Computed values

r²SCAN predicts that LaSnPb2 [P4/mmm] has a cell volume of 117.5 Å³ and a number of formula units Z of 1.
r²SCAN gives Mn5GeSb2 [P21/m] a cell volume (Z = 2) of 299.8 Å³ and a volume per atom of 18.74 Å³.
HSE06+D3 gives lanthanum copper oxyselenide [P4/nmm] a cell volume (8 atoms) of 137.7 Å³ and a volume per atom of 17.21 Å³.
MACE-MPA-0 (machine-learned potential) gives γ-pentaniobium trisilicide a cell volume (Z = 2) of 261.5 Å³.
r2SCAN+D3(BJ) gives PdS2Br6 [P-1] a cell volume (Z = 1) of 258.2 Å³.
GGA-PBE gives TaTe4 [P4/mcc] a cell volume of 306.3 Å³ and a number of formula units Z of 2.
rev-vdW-DF2 gives PdSiS2Se [C2/m] a cell volume of 434.1 Å³ and a number of atoms in the cell of 20.
SevenNet-l3i5 (machine-learned potential) gives SnGePbSiO8 [Imm2] a cell volume of 266.0 Å³, a number of formula units Z of 2 and a volume per atom of 11.08 Å³.